Q: What does r²SCAN with the RPA's correction give for a neutral vacancy on the carbon sublattice in rock-salt VC?
A: The formation energy of a neutral C vacancy including the random phase approximation correction is -0.48 eV.